Computed values

Ti4GaAl5 (space group P4/m) by r2SCAN meta-GGA → unit cell volume 157.5 Å³, number of atoms in the cell 10
ZrHfCo4Si4 (space group No. 12) by DFT (PBE) → unit cell volume (20 atoms) 270.7 Å³